Within r²SCAN+U, MgV4O4(PO4)4 (P-1, no. 2) is found to have a CBM effective mass of 6.30 m₀.
Within r²SCAN+rVV10, C22H12N2 (P21/c) is found to have a CBM effective mass of 3.10 m₀.
Within GGA-PBEsol, B6AsN5 (P31m, no. 157) is found to have a CBM effective mass of 0.39 m₀.
Ag2HfF6 (P-62m, no. 189) was studied in r²SCAN, where its CBM effective mass equals 0.56 m₀.
Tl2NbO3F (I4mm, no. 107) was studied in LAK (remark: doubtful), where its CBM effective mass equals 0.51 m₀.
Within r²SCAN+D3(BJ)-ATM, Rb2H4SeSI2 (Pmm2, no. 25) is found to have a CBM effective mass of 0.41 m₀.
Mn(PF6)2 (P-1, no. 2) was studied in r²SCAN+U+rVV10, where its CBM effective mass equals 24.00 m₀.
Sr4GdBiO8 (P2/m, no. 10) was studied in r²SCAN, where its CBM effective mass equals 0.65 m₀.
AgIrBr4 (C2/m, no. 12) was studied in r²SCAN+rVV10, where its CBM effective mass equals 1.30 m₀.
NaGaSn2F8 (P-1, no. 2) was studied in r²SCAN, where its CBM effective mass equals 0.98 m₀.
Within v2-sregTM, rubidium zinc chloride (Rb2ZnCl4) (I4/mmm, no. 139) is found to have a CBM effective mass of 0.51 m₀.
Within GGA-PBEsol, LiTiNO (P-6m2, no. 187) (remark: doubtful) is found to have a CBM effective mass of 0.72 m₀.
Within GGA-PBEsol, LuSeCl (F-43m, no. 216) is found to have a CBM effective mass of 0.47 m₀.
Within HLE16, B4P3Sb (I-42m) is found to have a CBM effective mass of 0.35 m₀.
Within r²SCAN+U, Fe3CrSn2(PO4)6 (R3, no. 146) is found to have a CBM effective mass of 46.00 m₀.
AlCrF6 (R-3, no. 148) was studied in r²SCAN+U, where its CBM effective mass equals 5.10 m₀.
Na3LiTl4Br8 (R-3m, no. 166) was studied in r²SCAN+rVV10, where its CBM effective mass equals 0.52 m₀.
MgSnS2 (P3m1, no. 156) was studied in WC, where its CBM effective mass equals 0.35 m₀.
Ba3InP3 (Pnma, no. 62) was studied in r²SCAN+rVV10, where its CBM effective mass equals 0.41 m₀.
Ba2YbCmO6 (Fm-3m, no. 225) was studied in r²SCAN, where its CBM effective mass equals 0.69 m₀.
Within r²SCAN+rVV10, OsIBr3 (Cc) is found to have a CBM effective mass of 4.20 m₀.
Within HISS, C3H3N7S3 (P-1, no. 2) (at 3 GPa) (remark: doubtful) is found to have a CBM effective mass of 0.93 m₀.
Within r²SCAN, PrSmO2Cl2 (P4mm, no. 99) is found to have a CBM effective mass of 0.52 m₀.
C8H6S2 (P21/c, no. 14) (-1.5% uniaxial strain along [001]) was studied in SCAN, where its CBM effective mass equals 3.02 m₀.